{"formula": "Fe4IrIn5", "sg": "P4/mmm", "xc": "SevenNet-l3i5 (machine-learned potential)", "remark": "doubtful: it relaxed to a cell whose proportions differ from the given one's by over 8%", "unit cell volume (10 atoms) [Å³]": 162.4}